Simulation summary

[r2SCAN+rVV10] C28H22CuN8O6 (P-1): total magnetic moment per atom = 0.02 μ_B/atom
[r2SCAN meta-GGA] Rh-Co-Bi compound Rh2CoBi (I4/mmm), spins parallel: total magnetic moment per atom = 0.57 μ_B/atom
[DFT (PBEsol)] HfTa2N (P4/nmm): total magnetic moment per atom = 0.00 μ_B/atom
[r2SCAN+rVV10] HgP2 (mercury phosphide) (P6_3/mmc): total magnetic moment per atom = 0.00 μ_B/atom
[r2SCAN meta-GGA] InTa2S4 (indium tantalum sulfide) (Pmm2): total magnetic moment per atom = 0.00 μ_B/atom
[r2SCAN meta-GGA] beta-NiZn (Pm-3m), no spin: total magnetic moment per atom = 0.00 μ_B/atom
[r2SCAN meta-GGA] Mn3O14P2Pb3Te (P321) (remark: the magnetic order is undecided): total magnetic moment per atom = 0.22 μ_B/atom
[r2SCAN meta-GGA] GdAuGe (gadolinium gold germanide) (P6_3mc): total magnetic moment per atom = 0.00 μ_B/atom